{"formula": "FeNi₉Sn₂", "sg": "P4/mmm, #123", "xc": "r2SCAN", "electrons per atom (filled shells, Sn 5p)": 3.0, "band centre from the Fermi level (filled shells, Sn 5p) [eV]": -4.61}
{"formula": "Ca₃RhZn₂", "sg": "Pnma, #62", "xc": "r2SCAN", "states at the Fermi level [per eV per atom]": 0.52}
{"formula": "Ca₆Si₂NF", "sg": "Fm3̄m, #225", "case": "CB electrons", "xc": "HSE06 + spin-orbit coupling", "Seebeck coefficient at 600 K (doping 1e+18 per cm³) [μV/K]": -455, "Seebeck coefficient at 600 K (doping 1e+19 per cm³) [μV/K]": -266, "Seebeck coefficient at 600 K (doping 1e+20 per cm³) [μV/K]": -111}
{"formula": "ZrPdAgAl", "sg": "F4̄3m, #216", "xc": "r2SCAN", "volume [Å³ per atom]": 17.2}
{"formula": "Li2GeO3", "sg": "Cmc21", "xc": "r2SCAN shifted to the HSE06 gap", "onset of direct absorption at 1 per μm [eV]": 5.75, "calculated onset above band gap [eV]": 0.08, "onset of direct absorption at 10 per μm [eV]": 6.27, "direct absorption at 589 nm [per μm]": 0.00, "efficiency of an ideal solar cell 0.5 μm thick by direct absorption [%]": 0.0}
{"formula": "MgIn contact on CdSe(0001)", "xc": "r2SCAN", "interface energy [J/m²]": -0.87}
{"formula": "Eu₂SnO₄", "sg": "Pbam, #55", "xc": "r2SCAN", "net magnetic moment [μB per atom]": 1.98}
{"formula": "C6H18N16O6", "sg": "P-1", "xc": "r2SCAN+rVV10", "nearest neighbours (H–O) [Å]": 0.96, "nearest neighbours (H–N) [Å]": 1.01, "nearest neighbours (O–N) [Å]": 1.23, "nearest neighbours (C–N) [Å]": 1.33, "nearest neighbours (N–N) [Å]": 1.33}